Calculated properties

When tetragonal CaRuO4 (I4_1/a, tetragonal) is calculated with HSE06, the cell volume V is 313.7 Å³ and the number of atoms in the cell is 24.

When MnIrNiAl (Pmmm) is calculated with MS-B86bl (remark: doubtful: it relaxed to a cell whose proportions differ from the given one's by over 8%), the volume of the unit cell (4 atoms) is 51.99 Å³.

We ran r2SCAN+rVV10 on orthorhombic KAs (P2_12_12_1, orthorhombic) and found that its volume of the unit cell (16 atoms) is 487.8 Å³.

We ran PET-OMAD-S (machine-learned potential) on GeC (R-3m) and found that its unit cell volume (hexagonal axes, Z = 6) is 146.4 Å³.

We ran LDA on antiperovskite MgCNi3 and found that its unit-cell volume is 52.09 Å³ and its number of formula units Z is 1.

When cubic HoPt4Sb (F-43m, cubic) is calculated with r²SCAN, the conventional cell volume (Z = 4) is 439.0 Å³.

When monoclinic TiPtS3Se (Cm, monoclinic) is calculated with r2SCAN+D3(BJ), the volume of the conventional unit cell is 235.9 Å³ and the number of atoms in the cell is 12.

We ran r²SCAN on orthorhombic Ca2DySi3 (Pnma, orthorhombic) and found that its cell volume (Z = 4) is 547.9 Å³.